Calculated properties

SevenNet-l3i5 (machine-learned potential) predicts that SrSnP2O8 (space group P-3) has a volume of the conventional unit cell of 161.0 Å³ and a number of formula units Z of 1.
PBE gives SmRu7 (space group Fm-3m) a unit cell volume of 487.4 Å³ and a number of atoms in the cell of 32.